r²SCAN+rVV10 gives BeTe(100) on top of La2O2Se(01-11) a W_sep of 1.20 J/m2, a shortest interatomic distance across the interface of 1.51 Å and an interfacial dipole energy of 1.82 eV.
r²SCAN+rVV10 with HSE06 band edges gives Cu(111) deposited on ZnTiO3(0001) (remark: this method failed a lab check: a barrier's change between two metals on one substrate) a barrier height ΦBn of 1.62 eV and a barrier height ΦBp of 3.14 eV.
r²SCAN+rVV10 predicts that CeCs2I4Cl2 [No. 12] has a ΔEf of -1.85 eV per atom.
r2SCAN meta-GGA gives CuPd6Zr [No. 123] an ε″ (interband, 0.5 eV) of 43, an ε″ (interband, 0.75 eV) of 35, an ε″ (interband, 1 eV) of 44, an ε″ (interband, 1.25 eV) of 27, an ε″ (interband, 1.5 eV) of 19 and an ε″ (interband, 2 eV) of 28.
r2SCAN meta-GGA predicts that AlMoHf [No. 62] has a volume per atom of 17.6 Å^3/atom.
r²SCAN+U+rVV10 predicts that In2MnMgBr6 [No. 2] has a computed Eg^dir of 3.16 eV.
r2SCAN meta-GGA predicts that Sn12Ni4Sr [No. 204] (remark: metallic, and in good metals electrons carry most of the heat) has a K/μ of 3.09, a longitudinal speed of sound of 3.80 km/s, a shear wave velocity of 1.81 km/s, an average sound speed v_avg of 2.03 km/s, a Debye temperature TD of 213 K and a minimum lattice contribution to the thermal conductivity of 0.51 W m-1 K-1.
r2SCAN meta-GGA predicts that Ga2Nb2Hf [No. 127] has a rigidity modulus of 107 GPa, a Young modulus of 262 GPa, a Poisson's ratio of 0.23, a calculated density of 9.61 g/cc, an inverse volume compressibility of 161 GPa and a universal anisotropy index A^U of 0.17.